Computed values

I4/mcm Ta2Si (101) covered by I4/m Zr5Te4 (110) by r2SCAN+rVV10 -> work of separation (WoS) 1.81 J m⁻², shortest interatomic distance across the interface 2.68 Å, contact potential -0.38 eV
SrV4O8 (C2/m, No. 12) by r2SCAN+U -> magnetic moment 0.5 μB per atom
Ta4RuCo7 (P2/m), -1.2% biaxial strain in the (001) plane by GGA-PBEsol (remark: doubtful) -> energy relative to the unstrained structure 5.116 meV per atom
TiNiIr2 (P4/mmm) by r2SCAN meta-GGA -> ωp 5.23 eV, r.m.s. Fermi speed 5.15 ×10⁵ m/s, ρλ 9.81 ×10⁻¹⁶ Ω m², smallest principal plasma frequency 4.35 eV, maximum plasma frequency 5.62 eV, product of resistivity and electron mean free path along the most favourable axis 8.60 ×10⁻¹⁶ Ω m²
KHoW2O8 (C2/c) by r2SCAN meta-GGA -> 11 component of the elastic stiffness tensor in Voigt notation 139 GPa, 12 component of the elastic stiffness tensor in Voigt notation 64.1 GPa, 13 component of the elastic stiffness tensor in Voigt notation 78.4 GPa, 22 component of the elastic stiffness tensor in Voigt notation 184 GPa, 23 component of the elastic stiffness tensor in Voigt notation 94.4 GPa, 33 component of the elastic stiffness tensor in Voigt notation 179 GPa
KCr2Cl6 (P-31m, No. 162) by r2SCAN+U+rVV10 -> effective density of states at the valence band edge at room temperature 1.3e+21 cm^-3, E(VB) − E(VB−1) in the spin channel of the valence-band maximum 1.76 eV, energy spacing ΔE between the α- and β-spin valence-band tops 2.79 eV
Ba2Ca2P2Se (I4/mmm, No. 139) by r2SCAN with spin–orbit coupling (remark: The undoped crystal's own electrons and holes change the coefficient by 10 μV/K or more up to 10¹⁸ per cm³ at 600 K and up to 10¹⁹ at 900 K, and the second set's often at heavier doping and lower temperature too. Those values, of which some even have their sign reversed, hang on the gap, and on giving electrons and holes the same relaxation time. r2SCAN usually makes a gap too narrow. HSE06 gives these bands a gap of 1.00 eV) -> Seebeck coefficient along a at zero doping and T = 600 K -482 μV/K, Seebeck coefficient along a at zero doping and T = 900 K -347 μV/K, intrinsic Scc(600 K) 578 μV/K, intrinsic Scc(900 K) 438 μV/K
Na2PaUSe4 (P2/m) by HSE06 hybrid DFT -> calculated band gap 0.0 eV
AgMg2F5 (Cmcm, No. 63), 300 K by r2SCAN meta-GGA -> lattice thermal conductivity κL 3.7 W/(m·K), lattice thermal conductivity without isotope scattering 3.7 W/(m·K), κL at 100 nm grain size 2.8 W/(m·K), lattice thermal diffusivity αL 1.3 mm²/s, volumetric heat capacity at constant volume 2.83 MJ/(m³ K), anharmonic linewidth/frequency (heat-capacity-weighted, %) 3.9
Ba3Sc2NbO9 (P-3m1, No. 164) by r2SCAN meta-GGA -> normalized volume derivative of the magnetic moment, (V/M)(dM/dV) 0.49, bulk modulus under hydrostatic loading 146 GPa
Co3Zn (P4/mmm, No. 123) by PET-OMat-S (machine-learned potential) -> polycrystalline shear modulus in the Voigt-Reuss-Hill approximation 70.01 GPa, VRH Young's modulus 182.9 GPa, elastic modulus C11 267.2 GPa, elastic modulus C12 69.39 GPa, elastic modulus C13 141.6 GPa, elastic modulus C33 180.0 GPa
Pd8Pt2Al (C2/m, No. 12) by r2SCAN meta-GGA -> R at λ = 450 nm 64 %, R at λ = 550 nm 69 %, R at λ = 633 nm 72 %, R at λ = 650 nm 73 %
MgSnF4 (P-1, No. 2) by r2SCAN meta-GGA -> bulk modulus B0 38 GPa
Y2MnPt4Al3 (P-4m2, No. 115) by r2SCAN meta-GGA -> mass per unit volume 9.95 g/cm^3
VRh2Pt3 (Fddd) by r2SCAN meta-GGA -> local magnetic moment on V 1.15 Bohr magnetons, local magnetic moment on Rh -0.29 Bohr magnetons
Ba2Pd2Zn (C2/c) by r2SCAN meta-GGA -> electric field gradient Vzz at Ba 11.1 ×10²¹ V/m², EFG asymmetry (Ba) 0.69, absolute value of the nuclear quadrupole coupling constant of barium 63.1 MHz, frequency of the uppermost Ba NQR line 34.0 MHz, electric field gradient Vzz at Pd 11.4 ×10²¹ V/m², EFG asymmetry (Pd) 0.85
Fd-3m Si (111) covered by Fm-3m PbF2 (111) by r2SCAN+rVV10 -> shortest interatomic distance across the interface 1.67 Å
α-Al2O3 (R-3c, No. 167), Si_Al–Cl_O pair by r2SCAN meta-GGA (remark: Cl_O–Si_Al(-2) has rearranged away from the named sites; the host may rearrange around Cl_O–Si_Al(-2)) -> ε(−/2−) − Ev 6.92 eV
LiScGeSe3 (P2_1/m, No. 11) by r2SCAN+rVV10 -> calculated band gap 1.2 eV
MnCrF4 (P2_1/c, No. 14) by r2SCAN+U -> elastic shear modulus 26.3 GPa, elastic modulus 71.2 GPa, Poisson's ratio 0.36, mass per unit volume 3.88 g/cm^3, bulk modulus under hydrostatic loading 80.7 GPa, universal anisotropy index A^U 3.3
K2PtNpO6 (I4/mmm, No. 139) by r2SCAN meta-GGA -> λ at the reflectance dip 690 nm, reflectance at the dip 19 %
I-42d CuInTe2(110) on F-43m CuI(110) by r2SCAN+rVV10 with dielectric-dependent hybrid r2SCAN band edges (remark: not checked against measurements) -> valence band step from CuI to CuInTe2 0.75 eV, conduction band step from CuI to CuInTe2 -1.41 eV
a-Co0.71Hf0.2Zr0.09 by r2SCAN meta-GGA (remark: a learned potential made the glass) -> harmonic cV at 100 K 0.184 J/(g K), harmonic cV at 150 K 0.232 J/(g K), harmonic cV at 200 K 0.254 J/(g K), harmonic cV at 250 K 0.266 J/(g K), harmonic cV at room temperature 0.273 J/(g K), harmonic cV at 400 K 0.280 J/(g K)
C16H17NO (Pc, No. 7) by r2SCAN+rVV10 -> E above hull 124 meV per atom, cohesive energy 5.00 eV per atom, mass per unit volume 1.31 g/cm^3